{"compound": "C5H16Cl2O9P2Zn", "space_group": "P-1", "method": "r2SCAN+rVV10", "shear modulus [GPa]": 7.7, "Young's modulus [GPa]": 19.9, "Poisson ratio": 0.29, "density [g/cm³]": 2.02, "hydrostatic bulk modulus [GPa]": 13.6, "universal anisotropy index": 2.7}
{"compound": "SrPdAgSi2 (100)", "space_group": "I-4m2", "system": "4.3 Å film", "method": "vdW-DF3-opt2", "remark": "doubtful: it includes the strain energy of another functional's geometry", "surface energy [J/m2]": 1.09}
{"compound": "NaCuTiS3", "space_group": "Pnma", "system": "Al on Ti's site", "method": "r2SCAN with HSE06 band edges", "remark": "further charges may be stable", "transition level above valence band (0/-1) [eV]": 0.51, "transition level below conduction band (0/-1) [eV]": 0.45}
{"compound": "Sr4As2O", "space_group": "I4/mmm", "method": "r2SCAN+rVV10", "bulk modulus [GPa]": 53}
{"compound": "Sn0.52In0.38Si0.1O1.81 glass", "method": "r2SCAN+rVV10", "remark": "a learned potential made the glass", "Cahill-Pohl minimum thermal conductivity at 300 K [W/(m K)]": 0.93, "Cahill-Pohl minimum thermal conductivity at high temperature [W/(m K)]": 1.0, "longitudinal speed of sound [km/s]": 5.09, "transverse speed of sound [km/s]": 2.60}
{"compound": "ZrHfPt", "space_group": "P4/nmm", "system": "on the lattice of ZrTiPt", "method": "AM05", "remark": "doubtful", "density of states within about 0.2 eV of the Fermi level [states/eV per atom]": 0.477}
{"compound": "okayamalite (Ca2B2SiO7)", "system": "(100) surface plane, 3.5 Å film", "method": "MACE-MPA-0 (machine-learned potential)", "surface energy [J/m2]": 0.94}
{"compound": "CoRuO4", "space_group": "P2_1/c", "method": "r2SCAN+U", "gap slope with pressure [meV/GPa]": -10.3, "computed gap slope with log volume [eV]": 2.18, "computed least direct gap slope with log volume [eV]": 1.41, "log moment slope with log volume": 0.57, "hydrostatic bulk modulus [GPa]": 211}